First-principles data

formula & space group & functional & result \\
\hline
fcc Rh & - & PBEsol & unit cell volume (4 atoms) 54.52 Å³ \\
SrAu2GaAl & I-4m2 & r2SCAN & unit cell volume (Z = 2) 215.7 Å³ \\
SnAg4Mg & F-43m, No. 216 & SevenNet-0 (machine-learned potential) & unit cell volume (24 atoms) 492.1 Å³ \\
Ag2BaGeS4 & I222, No. 23 & HSE06 & unit cell volume (Z = 2) 384.1 Å³ \\